First-principles data

Task: estimate the r²SCAN+rVV10 result for NaCl-type PrP.
Answer: volume of the unit cell 210.1 Å³ and number of formula units Z 4

Q: What does PBE+D3(BJ) give for Lu2Bi2AsCl (P3m1, No. 156)?
A: The unit cell volume (12 atoms) is 328.8 Å³ and the volume per atom is 27.40 Å³.

Q: What does PET-OMat-S (machine-learned potential) give for Mg3Y3Au2Cu (P-62m)?
A: The unit-cell volume (9 atoms) is 201.9 Å³.

Q: What does r²SCAN+rVV10 give for SiTe (Cmc21, No. 36)?
A: The cell volume (8 atoms) is 229.8 Å³.

Q: What does PBEsol give for MgCd2Sc6Zn3 (Cmmm, No. 65)?
A: The volume of the conventional unit cell is 473.2 Å³ and the number of formula units Z is 2.

Task: estimate the LDA result for HfS2 (Pa-3, No. 205).
Answer: unit cell volume 234.5 Å³ and number of formula units Z 4

Q: What does PET-MAD-S 1.6 (machine-learned potential) give for Fr2AsP2 (Fmmm, No. 69)?
A: The cell volume (Z = 8) is 1573 Å³.

Task: estimate the r²SCAN+rVV10 result for AgHgSI (P212121, No. 19).
Answer: unit-cell volume 461.3 Å³ and number of atoms in the cell 16

Q: What does PBE+U give for Eu2Nd3Bi3 (P63/mcm, No. 193)?
A: The conventional cell volume (16 atoms) is 538.7 Å³.

Q: What does r²SCAN+rVV10 give for ZrTeSe2 (Pmn21, No. 31)?
A: The unit cell volume is 208.1 Å³ and the number of formula units Z is 2.

Task: estimate the HSE06 result for Li2InGaS4 (I-4, No. 82).
Answer: unit cell volume 342.5 Å³ and number of formula units Z 2

Task: estimate the r²SCAN+rVV10+SOC result for Nb3S2 (I4/mmm).
Answer: unit-cell volume 173.4 Å³ and number of formula units Z 2